{"compound": "YPt₄In₄", "space_group": "P6₃/mmc", "method": "r2SCAN meta-GGA", "cell volume V (Z = 2) [Å³]": 362.5}
{"compound": "CrCO3", "space_group": "C2/c", "method": "r2SCAN+U", "unit cell volume [Å³]": 205.6, "number of formula units Z": 4}
{"compound": "Zn2GaAl", "space_group": "R3m", "method": "r2SCAN+rVV10", "cell volume (hexagonal axes) [Å³]": 184.1, "number of formula units Z": 3}
{"compound": "2H-SiC", "space_group": "P6₃mc", "method": "GFN1-xTB (tight binding)", "cell volume V (4 atoms) [Å³]": 45.27}
{"compound": "ZnSnSb₂", "space_group": "I-42d", "method": "vdW-DF-C09", "cell volume V (Z = 4) [Å³]": 511.4, "volume per atom [Å³]": 31.96}
{"compound": "ScTaRu2", "space_group": "Fm-3m", "method": "SevenNet-l3i5 (machine-learned potential)", "volume of the unit cell [Å³]": 258.6, "number of atoms in the cell": 16}
{"compound": "ordered Hf₀.₅Zr₀.₅W₂MoC₃", "space_group": "Pm", "method": "r2SCAN meta-GGA", "volume of the unit cell [Å³]": 165.0, "number of atoms in the cell": 14}
{"compound": "alpha-Sn", "method": "GGA-PBEsol", "volume of the unit cell (8 atoms) [Å³]": 279.8}
{"compound": "MoPt₃", "space_group": "Pmmn", "method": "r2SCAN meta-GGA", "cell volume [Å³]": 121.6, "number of formula units Z": 2}
{"compound": "Hf2TaAu", "space_group": "P4/mmm", "method": "GGA-PBEsol", "cell volume (4 atoms) [Å³]": 76.25, "volume per atom [Å³]": 19.06}
{"compound": "β-brass (CuZn)", "method": "PET-OMAD-S (machine-learned potential)", "cell volume (Z = 1) [Å³]": 24.62}
{"compound": "rossite (CaV₂O₆·4H₂O)", "method": "r2SCAN meta-GGA", "volume of the conventional unit cell [Å³]": 417.1, "number of atoms in the cell": 42}